First-principles data

Within r²SCAN+rVV10, CuMg<sub>3</sub>O<sub>4</sub> (Pm-3m) is found to have a unit cell volume (Z = 1) of 73.43 Å³.
Within PBEsol, ordered PbS<sub>0.375</sub>Se<sub>0.625</sub> (P2/m) is found to have a unit-cell volume of 436.7 Å³, a number of atoms in the cell of 16 and a volume per atom of 27.29 Å³.
Within r2SCAN, Bi<sub>2</sub>Tl (P6/mmm) is found to have a unit cell volume of 96.66 Å³ and a number of atoms in the cell of 3.
Within r²SCAN+rVV10, Cu<sub>3</sub>Mo<sub>4</sub>YO<sub>12</sub> (Im-3) is found to have a cell volume V (Z = 2) of 424.4 Å³.
Within r²SCAN+U, WVO<sub>4</sub> (C2/m) is found to have a unit cell volume (Z = 4) of 257.5 Å³.
ScFeLa<sub>2</sub>O<sub>6</sub> (P4/mmm) was studied in SevenNet-0 (machine-learned potential), where its volume of the conventional unit cell (10 atoms) equals 129.4 Å³ and its volume per atom equals 12.94 Å³.
HgZnCd<sub>4</sub>S<sub>3</sub>Te<sub>3</sub> (Cm) was studied in r2SCAN, where its unit cell volume (24 atoms) equals 695.6 Å³.
WTaCsN<sub>4</sub> (P31c) was studied in r2SCAN, where its unit cell volume (14 atoms) equals 301.0 Å³.
ZnRb<sub>2</sub>GeTe<sub>4</sub> (I-42m) was studied in HSE06+D3, where its cell volume V (Z = 2) equals 504.3 Å³.
Within PBEsol, BiTe (Fm-3m) is found to have a conventional cell volume of 260.4 Å³ and a number of atoms in the cell of 8.
Within PBE+U, LiCrF4 (I41/amd) is found to have a volume of the unit cell of 275.6 Å³, a number of atoms in the cell of 24 and a volume per atom of 11.48 Å³.
MgSb<sub>2</sub>O<sub>6</sub> (P-31m) was studied in HSE06, where its unit-cell volume (9 atoms) equals 105.2 Å³.
Y<sub>6</sub>N<sub>5</sub> (C2/m) was studied in r2SCAN, where its unit cell volume equals 357.3 Å³ and its number of atoms in the cell equals 22.
GeSnC (F222) was studied in PBEsol, where its volume of the unit cell (24 atoms) equals 438.8 Å³ and its volume per atom equals 18.28 Å³.
InGaSbAs (P3m1) was studied in PBEsol, where its cell volume V equals 341.4 Å³, its number of formula units Z equals 3 and its volume per atom equals 28.45 Å³.
Within PBE, NbP (I4<sub>1</sub>md) is found to have a unit cell volume (Z = 4) of 127.9 Å³ and a volume per atom of 15.98 Å³.
Within r2SCAN, RhCu3Ag (Cm) is found to have a volume of the conventional unit cell (Z = 2) of 131.6 Å³ and a volume per atom of 13.16 Å³.
Ni3Sn (P63/mmc) was studied in LDA, where its unit-cell volume equals 96.20 Å³ and its number of formula units Z equals 2.
AuInTe2 (P1) was studied in PBEsol, where its unit cell volume equals 237.7 Å³, its number of atoms in the cell equals 8 and its volume per atom equals 29.72 Å³.
Within r2SCAN, Al<sub>3</sub>MgO (P4/nmm) is found to have a conventional cell volume of 279.4 Å³ and a number of formula units Z of 4.
Within r2SCAN, Pt<sub>3</sub>NiCa<sub>2</sub>As<sub>4</sub> (P-4m2) is found to have a unit cell volume of 186.3 Å³ and a number of atoms in the cell of 10.
Within HSE06+D3, LaTeCl (P4/nmm) is found to have a unit cell volume (Z = 2) of 162.6 Å³.
Within r2SCAN, NiMg<sub>3</sub>La (P2<sub>1</sub>/m) is found to have a unit cell volume of 226.9 Å³, a number of formula units Z of 2 and a volume per atom of 22.69 Å³.
Within SevenNet-l3i5 (machine-learned potential), Pd<sub>2</sub>CoSi<sub>6</sub> (P-3m1) (remark: doubtful: it relaxed to a cell whose proportions differ from the given one's by over 8%) is found to have a unit cell volume of 134.1 Å³ and a number of formula units Z of 1.